CsK2Cl3 (P-3m1, trigonal) / hybrid DFT (HSE06) / conventional cell volume: 213.3 Å³ / number of atoms in the cell: 6
Mg2AgAu3Zn10 (Cm, monoclinic) / DFT (PBEsol) / conventional cell volume (32 atoms): 502.0 Å³